Q: What does r2SCAN+rVV10 shifted to the HSE06 gap give for Ag<sub>2</sub>PbSSe (space group I4cm)?
A: The calculated absorption threshold measured from the band-gap energy is 0.34 eV, the absorption threshold for vertical transitions at α = 10 μm⁻¹ is 1.96 eV, the absorption coefficient at 589 nm from direct transitions is 16 per μm and the ideal solar conversion efficiency of a 0.5 micron thick PV cell without phonon-assisted absorption is 22.2 %.

Task: estimate the r2SCAN meta-GGA result for BaN<sub>4</sub>SrTi<sub>2</sub> (space group P4mm).
Answer: wavenumber of the most intense infrared band 391 1/cm, IR intensity of the most intense mode 10176 km/mol, infrared intensity sum 14743 km/mol and maximum polar LO phonon wavenumber 836 1/cm

Q: What does r2SCAN meta-GGA give for Al<sub>12</sub>La<sub>5</sub>V<sub>14</sub> (space group P-4m2)?
A: The atomic volume is 18.8 Å^3/atom.

Task: estimate the perturbation theory for the dielectric response (r2SCAN) result for Cs3SbS3 (space group P213).
Answer: high-frequency dielectric constant ε<sub>∞</sub> used in the polaron model 3.58